First-principles data

formula  symmetry  case  functional  remark  result
Zr3Ta3CN2  P3m1, No. 156  on the lattice of Ta3Nb3CN2  r2SCAN  -  mean NN distance 2.174 Å; average distance from the Zr site to its 3 nearest neighbors 2.226 Å
TiSiO4  P21/c  (010) surface, 8.8 Å film  HSE06  -  mean NN distance 1.750 Å; z_max − z_min of the slab's atomic positions 8.392 Å; closest atom–atom distance 1.688 Å
AgCa5  P4/mmm, No. 123  (110) facet, 10.6 Å film  r2SCAN  -  mean NN distance 3.440 Å; z_max − z_min of the slab's atomic positions 8.248 Å; closest atom–atom distance 3.033 Å
Co2Fe2Mn3  R-3m, No. 166  (11-20) facet, 4.8 Å film  PBEsol  doubtful  mean NN distance 2.292 Å; z_max − z_min of the slab's atomic positions 3.354 Å; closest atom–atom distance 2.274 Å
GaAlNp  P6/mmm, No. 191  +3.6% biaxial strain in the (0001) plane, other dimensions held  PBEsol  -  mean NN distance 2.748 Å; shortest Np–neighbor distance in the first coordination shell 2.687 Å; longest Np–X distance (X = first-shell neighbor) 3.185 Å
KAsSeO6  P312, No. 149  (11-20) facet, 7.3 Å film  HSE06  -  mean NN distance 1.837 Å; z_max − z_min of the slab's atomic positions 7.229 Å; closest atom–atom distance 1.605 Å
CoSbS4  C2/m, No. 12  on the lattice of CoAsS4  r2SCAN+rVV10  -  mean NN distance 2.290 Å; average distance from the Sb site to its 6 nearest neighbors 2.463 Å
B2 RhMn  -  spins 120° spiral  PBEsol  -  mean NN distance 2.587 Å
BaSeS  Cmcm, No. 63  free-standing 2D crystal, 1 layer  HSE06+D3  -  mean NN distance 2.565 Å; separation of the outermost nuclei along the surface normal 6.987 Å; lattice parameter a 4.352 Å
Mo6Pt7  R-3m  on the lattice of Ta6Pt7  PBEsol  -  mean NN distance 2.642 Å; average first-shell bond length around the Mo site 3.021 Å
SiC  C2/m, No. 12  -3.6% uniaxial strain along [100], other dimensions held  HSE06  -  mean NN distance 1.723 Å; shortest Si–neighbor distance in the first coordination shell 1.874 Å; longest Si–X distance (X = first-shell neighbor) 1.905 Å
Co3FeSc4  I4/mmm, No. 139  (100) facet, 6.5 Å film  r2SCAN  -  mean NN distance 2.643 Å; z_max − z_min of the slab's atomic positions 4.666 Å; closest atom–atom distance 2.579 Å
NiCo3Rh2  P3m1, No. 156  (11-20) facet, 3.9 Å film  PBEsol  -  mean NN distance 2.340 Å; z_max − z_min of the slab's atomic positions 2.556 Å; closest atom–atom distance 2.214 Å
α-Mg2C3  -  (001) facet, 3.7 Å film  HSE06  -  mean NN distance 1.617 Å; z_max − z_min of the slab's atomic positions 1.757 Å; closest atom–atom distance 1.314 Å
PdAl2  Fm-3m  +2.25% shear strain between [110] and [001]  r2SCAN  -  mean NN distance 2.546 Å; shortest Pd–neighbor distance in the first coordination shell 2.546 Å; longest Pd–X distance (X = first-shell neighbor) 2.567 Å
La5CS4  -  (110) film, about 13 Å thick ({210} on the underlying cubic axes), with Ce for the outermost La  PBEsol  -  mean NN distance 2.702 Å; separation of the outermost nuclei along the surface normal 11.45 Å; minimum distance d_min from a substitution site to any atom in the rest of the slab 2.278 Å
rutile NbO2  -  on the lattice of MoO2  r2SCAN  -  mean NN distance 1.991 Å; average distance from the Nb site to its 6 nearest neighbors 2.029 Å
ScBiS3  P21/m, No. 11  on the lattice of BiInS3  r2SCAN  -  mean NN distance 2.630 Å; average distance from the Sc site to its 6 nearest neighbors 2.622 Å
Rh2InSi  P4/mmm, No. 123  on the lattice of MgRh2Si  r2SCAN  -  mean NN distance 2.544 Å; average distance from the In site to its 14 nearest neighbors 2.872 Å
SrMn7O12  Im-3  -3% biaxial strain in the (001) plane, other dimensions held  r2SCAN  -  mean NN distance 1.940 Å; shortest Sr–neighbor distance in the first coordination shell 2.591 Å; longest Sr–X distance (X = first-shell neighbor) 2.646 Å
CuPd3Ca2  R-3m, No. 166  on the lattice of Ca2Pd3Ag  r2SCAN  -  mean NN distance 2.875 Å; average distance from the Cu site to its 6 nearest neighbors 2.720 Å
CuPtCo  P4mm, No. 99  (110) facet, 5.7 Å film  r2SCAN  -  mean NN distance 2.495 Å; z_max − z_min of the slab's atomic positions 3.983 Å; closest atom–atom distance 2.359 Å
Mn3Sr2As2O2  I4/mmm, No. 139  (100) facet, 3.9 Å film  PBEsol  -  mean NN distance 2.251 Å; z_max − z_min of the slab's atomic positions 3.004 Å; closest atom–atom distance 1.951 Å
L12 GaPt3  -  +6.75% shear strain between [110] and [001]  r2SCAN  -  mean NN distance 2.700 Å; shortest Ga–neighbor distance in the first coordination shell 2.700 Å; longest Ga–X distance (X = first-shell neighbor) 2.832 Å